{"formula": "Cs3Nb2AsSe11", "sg": "Cc", "xc": "HSE06", "conventional cell volume (68 atoms) [Å³]": 2297}
{"formula": "Ru4CuNi intermetallic", "sg": "P3m1, trigonal", "xc": "PBEsol", "conventional cell volume [Å³]": 76.32, "number of atoms in the cell": 6}
{"formula": "ilmenite NaSbO3", "sg": "R-3", "xc": "PET-OMAD-S (machine-learned potential)", "conventional cell volume (hexagonal axes, Z = 6) [Å³]": 397.4}
{"formula": "Mg3LuTi2N3O3", "sg": "C2/m, monoclinic", "xc": "HSE06", "conventional cell volume [Å³]": 245.5, "number of formula units Z": 2}